At the PET-OMat-S (machine-learned potential) level, a neutral vacant chlorine site (site 3 of 3) in TlZnCl$_{3}$ [Cc, monoclinic] (30-atom simulation cell, with respect to the elemental phases) shows a formation energy of 3.7 eV. At the SevenNet-l3i5 (machine-learned potential) level, a neutral vacant oxygen site (next to 1 Ta and 1 Ti) in Sr$_{3}$Ta$_{2}$TiO$_{9}$ [P-3m1, trigonal] (30-atom simulation cell, with respect to the elemental phases) shows a formation energy of 5.8 eV. At the PBEsol level, a neutral vacant nickel site (site 1 of 2) in Fr$_{2}$Ni$_{3}$S$_{4}$ [Fmmm, orthorhombic] (36-atom simulation cell, with respect to the elemental phases) shows a formation energy of 2.2 eV. According to WC, a neutral native nitrogen interstitial in Ga$_{8}$N$_{3}$P$_{3}$Sb$_{2}$ [Pm, monoclinic] (32-atom simulation cell, with respect to the elemental phases) (remark: doubtful: it includes the strain energy of another functional's geometry) has a formation energy of 0.8 eV. According to HSE06, neutral aluminum on the iron site in NaFeAlH$_{6}$ [P312, trigonal] (72-atom simulation cell, with respect to the elemental phases) (remark: doubtful: it includes the strain energy of another functional's geometry) has a formation energy of 1.8 eV. At the PET-OMat-S (machine-learned potential) level, neutral indium on the cobalt site (9-fold site) in La$_{3}$Co$_{2}$In$_{4}$ [P3, trigonal] (27-atom simulation cell, with respect to the elemental phases) shows a formation energy of 0.2 eV. At the r2SCAN level, a neutral vacant tungsten site in TiW$_{3}$ [Fm-3m, cubic] (8c position, (x, y, z) = (0.25, 0.25, 0.25), tungsten-rich environment) shows a formation energy of 3.4 eV. At the PBEsol level, a neutral vacant zinc site in Hf$_{5}$Zn [P4/mmm, tetragonal] (Zn-rich case, periodic cell with 24 atoms) shows a formation energy of 1.6 eV.